formula & symmetry & method & result \\
\hline
LiVMoF$_6$ & No. 163 & r2SCAN+U & unit-cell volume 209.7 Å³; number of formula units Z 2 \\
AgZn$_2$GaSe$_4$ & No. 111 & r²SCAN & unit-cell volume 190.1 Å³; number of atoms in the cell 8 \\